Calculations on CaRuGa2 (Pnma) with MACE-MPA-0 (machine-learned potential) yield a unit-cell volume (Z = 4) of 308.2 Å³. Calculations on Sc2SnTe (C2/m) with GGA-PBEsol (remark: doubtful: it relaxed to a cell whose proportions differ from the given one's by over 8%) yield a unit-cell volume (8 atoms) of 197.2 Å³. Calculations on Cu6ZnO8 (Fm-3m) with r²SCAN yield a conventional cell volume (60 atoms) of 732.0 Å³. With r²SCAN, we obtain for Co2GaGe (P-6m2) a cell volume V (4 atoms) of 50.12 Å³.